SnTl2I6 (Fm-3m)
functional: r2SCAN meta-GGA
conventional cell volume: 1496 Å³
number of atoms in the cell: 36

ZnTh2N3 (Immm)
functional: DFT (PBEsol)
unit-cell volume: 174.9 Å³
number of atoms in the cell: 12

AlBa2 (I4/mmm)
functional: r2SCAN meta-GGA
conventional cell volume: 273.9 Å³
number of formula units Z: 2

AgH (P63mc)
functional: r2SCAN meta-GGA
unit cell volume: 45.35 Å³
number of formula units Z: 2

ordered Hf0.5Zr0.5Se2 (I-4m2)
functional: PET-OMat-S+D3(BJ) (machine-learned potential)
cell volume V: 302.9 Å³
number of atoms in the cell: 12

witherite (BaCO3)
functional: r2SCAN meta-GGA
cell volume (20 atoms): 305.2 Å³

PtFe (R-3m)
functional: DFT (PBEsol)
unit-cell volume (hexagonal axes, Z = 3): 81.59 Å³

Rb2Zn2AsSb (P-6m2)
functional: DFT (PBEsol)
unit cell volume (6 atoms): 182.9 Å³

BaAg2GeS4 (I222)
functional: r²SCAN+rVV10
conventional cell volume: 373.1 Å³
number of formula units Z: 2
volume per atom: 23.32 Å³

Ni2TaS3 (P21/m)
functional: r²SCAN+rVV10
cell volume: 204.6 Å³
number of atoms in the cell: 12
volume per atom: 17.05 Å³

Co2BeO4 (Fd-3m)
functional: r²SCAN+U
unit cell volume: 452.5 Å³
number of atoms in the cell: 56

S (Pm-3m)
functional: MACE-MPA-0 (machine-learned potential)
volume of the conventional unit cell: 17.30 Å³
number of atoms in the cell: 1

In2TeSe2 (I41md)
functional: r²SCAN+rVV10
unit-cell volume: 678.0 Å³
number of atoms in the cell: 20

Cd3Au2Ni3 (Pmmm)
functional: SevenNet-l3i5 (machine-learned potential)
cell volume V (Z = 1): 130.2 Å³

CuBaAs (I41md)
functional: DFT (PBEsol)
unit cell volume (12 atoms): 290.1 Å³

Ag3Ni (Cmmm)
functional: EAM (force field)
unit cell volume: 126.9 Å³
number of atoms in the cell: 8

AgYNa2IBr5 (P1)
functional: HSE06 hybrid DFT
unit cell volume (Z = 1): 338.2 Å³
volume per atom: 33.82 Å³

alpha-quartz GeO2
functional: DFT (PBEsol)
volume of the conventional unit cell: 122.8 Å³
number of formula units Z: 3
volume per atom: 13.64 Å³

ReC2 (P63/mmc)
functional: r2SCAN meta-GGA
cell volume V: 58.04 Å³
number of formula units Z: 2

MoTiSi2 (P-6m2)
functional: r2SCAN meta-GGA
cell volume V: 59.43 Å³
number of formula units Z: 1
volume per atom: 14.86 Å³

Ge7C (P-43m)
functional: GFN1-xTB (tight binding)
unit cell volume: 170.1 Å³
number of formula units Z: 1

Rh7Ir (Fm-3m)
functional: rMS-RPBEl
unit cell volume (Z = 4): 438.9 Å³

Sn2Sb3O10 (C2/m)
functional: r2SCAN meta-GGA
cell volume (30 atoms): 401.1 Å³
volume per atom: 13.37 Å³

KLaHf2Au4Ga4 (P-6m2)
functional: r²SCAN+rVV10
cell volume (Z = 1): 258.4 Å³
volume per atom: 21.53 Å³

Pd5CaP (P4/mmm)
functional: r2SCAN meta-GGA
volume of the unit cell: 112.7 Å³
number of formula units Z: 1

Al3V2 (Cmcm)
functional: DFT (PBEsol)
unit cell volume (Z = 4): 286.9 Å³

Y2Te3 (Fddd)
functional: r2SCAN meta-GGA
conventional cell volume (80 atoms): 2833 Å³
volume per atom: 35.41 Å³

ZrSrBaO4 (P-421m)
functional: r2SCAN meta-GGA
cell volume (Z = 4): 453.9 Å³

calomel (HgCl)
functional: PET-OMAD-S+D3(BJ) (machine-learned potential)
unit cell volume (8 atoms): 201.1 Å³

In2NAs (R3m)
functional: r2SCAN meta-GGA
unit-cell volume (hexagonal axes, 12 atoms): 258.5 Å³

SbTe5 (P2/m)
functional: PET-OMAD-S (machine-learned potential)
unit cell volume (Z = 1): 187.4 Å³
volume per atom: 31.24 Å³

rutile TiO2
functional: r²SCAN+rVV10
cell volume: 62.04 Å³
number of atoms in the cell: 6
volume per atom: 10.34 Å³